r2SCAN+rVV10 run on Y2SiCl2 (R-3m) finished: volume of the unit cell (hexagonal axes) = 391.9 Å³, number of atoms in the cell = 15